Simulation summary

Formula & Symmetry & Method & Result \\
\hline
Mg$_{7}$GaV$_{8}$O$_{16}$ & P-1 & r2SCAN meta-GGA & unit-cell volume 313.9 Å³; number of formula units Z 1 \\
Fr4ClBr3 & Pm-3m & optB88-vdW & unit-cell volume 388.8 Å³; number of formula units Z 1 \\
ZnS2 & P212121 & r2SCAN meta-GGA & unit-cell volume 262.4 Å³; number of formula units Z 4 \\
CsCuHg$_{2}$Se$_{3}$ & P4$_{2}$/mmc & HSE06 hybrid DFT & unit-cell volume (14 atoms) 410.5 Å³; volume per atom 29.32 Å³ \\
Li$_{2}$Ce$_{2}$O$_{2}$TeSe & P4mm & r2SCAN meta-GGA & unit-cell volume (Z = 1) 158.7 Å³ \\
SiGe$_{3}$As$_{4}$O$_{2}$ & P1 & DFT (PBEsol) & unit-cell volume 206.6 Å³; number of formula units Z 1 \\
Ca$_{2}$Zn$_{3}$Se$_{5}$ & R3m & DFT-LDA & unit-cell volume (hexagonal axes, Z = 3) 785.4 Å³ \\
MgCd3 & I4/mmm & PET-OMat-S (machine-learned potential) & unit-cell volume (8 atoms) 177.3 Å³ \\
LaAl6 & Cmmm & DFT (PBEsol) & unit-cell volume (14 atoms) 274.5 Å³ \\
Ba$_{23}$Sr$_{6}$BeO$_{30}$ & P1 & PBE0 & unit-cell volume (Z = 1) 1210 Å³; volume per atom 20.16 Å³ \\
Mg$_{7}$Mn$_{5}$V$_{4}$O$_{16}$ & R3m & r²SCAN+U & unit-cell volume (hexagonal axes) 961.9 Å³; number of atoms in the cell 96; volume per atom 10.02 Å³ \\
Mg$_{3}$Ni$_{2}$ & P4/mbm & r2SCAN meta-GGA & unit-cell volume (10 atoms) 160.3 Å³ \\
HfZrSi$_{2}$O$_{8}$ & I-4m2 & DFT (PBEsol) & unit-cell volume 259.4 Å³; number of atoms in the cell 24 \\
Cs$_{2}$Pb$_{2}$Cl$_{3}$IBr$_{2}$ & Pmm2 & DFT (PBEsol) & unit-cell volume 393.0 Å³; number of atoms in the cell 10; volume per atom 39.30 Å³ \\
K2NaFe3O6 & Cmc21 & r²SCAN+U & unit-cell volume 771.4 Å³; number of atoms in the cell 48 \\
LaRu2As2 & I4/mmm & r²SCAN+rVV10 & unit-cell volume 187.9 Å³; number of atoms in the cell 10 \\
Mo2PtNi & Cmmm & r2SCAN meta-GGA & unit-cell volume 113.3 Å³; number of atoms in the cell 8 \\
Li3MnFe3O8 & R-3m & r²SCAN+U & unit-cell volume (hexagonal axes, 45 atoms) 434.2 Å³ \\
K2NiF4-type Ba$_{2}$ZrS$_{4}$ & - & BEEF-vdW & unit-cell volume 398.3 Å³; number of atoms in the cell 14 \\
SnSi$_{3}$ & Imm2 & DFT (PBEsol) & unit-cell volume (16 atoms) 370.5 Å³ \\
Zr$_{4}$Cd$_{2}$N & Fd-3m & r²SCAN+rVV10 & unit-cell volume (112 atoms) 2091 Å³ \\
Be$_{6}$S$_{5}$O & P31m & r²SCAN+D3(BJ) & unit-cell volume 152.9 Å³; number of atoms in the cell 12 \\
CaLaCd2Si2 & Imm2 & r2SCAN meta-GGA & unit-cell volume (24 atoms) 587.1 Å³ \\
Rb$_{2}$PtAs$_{2}$ & Cmcm & HSE06 hybrid DFT & unit-cell volume 609.0 Å³; number of formula units Z 4; volume per atom 30.45 Å³ \\
AuPd$_{2}$ & P-3m1 & DFT (PBEsol) & unit-cell volume 46.09 Å³; number of formula units Z 1 \\
ZnGeF$_{6}$ & R-3 & r2SCAN meta-GGA & unit-cell volume (hexagonal axes) 282.7 Å³; number of formula units Z 3 \\
NbGeSb & P4/nmm & r2SCAN meta-GGA & unit-cell volume 114.7 Å³; number of formula units Z 2; volume per atom 19.12 Å³ \\
In5NP4 & R3m & DFT (PBEsol) & unit-cell volume (hexagonal axes) 699.4 Å³; number of formula units Z 3 \\
Mg$_{2}$Hg$_{2}$Te$_{3}$Se & Cm & DFT (PBEsol) & unit-cell volume 512.7 Å³; number of formula units Z 2 \\
La$_{2}$In$_{2}$SeS$_{5}$ & Cm & r²SCAN+D3(BJ) & unit-cell volume 551.4 Å³; number of formula units Z 2 \\
C$_{2}$H$_{6}$Hg & P2$_{1}$/c & rVV10 & unit-cell volume 192.9 Å³; number of atoms in the cell 18 \\
NaAlTe$_{2}$ & I4/mcm & DFT-LDA & unit-cell volume (16 atoms) 439.8 Å³; volume per atom 27.49 Å³ \\